Pm-3m LaB6(111)/C2/m As2Te3(100) by r2SCAN+rVV10 → shortest distance across 3.01 Å, interface dipole -0.31 eV
P63/mmc Ti2AlC(0001) on P21 HfZrO4(001) [ferroelectric hafnia (100)] by r2SCAN+rVV10 → shortest distance across 2.03 Å, interface dipole 1.03 eV
I4_1md NbAs(001)/R-3m PdCoO2(0001) by r2SCAN+rVV10 → shortest distance across 2.51 Å
I-42d MgGeP2(100)/P-4m2 Si3Ge(110) [diamond structure (100)], coincidence cell 2 by r2SCAN+rVV10 → shortest distance across 2.31 Å
P6/mmm TiB2(10-11)/R-3 CaMgC2O6(21-34) by r2SCAN+rVV10 → shortest distance across 1.53 Å, interface dipole 1.12 eV
Im-3m Mo(110)/C2/m Ga2O3(100) by r2SCAN+rVV10 → shortest distance across 2.29 Å, interface dipole 0.716 eV
Pm-3m LaCd(110)/Ia-3 Sc2O3(110) by r2SCAN+rVV10 → shortest distance across 2.32 Å, interface dipole 1.10 eV
P6_3/mmc Ti3SiC2(0001)/Pnma Ca2Si(001) by r2SCAN+rVV10 → shortest distance across 2.35 Å, interface dipole 2.34 eV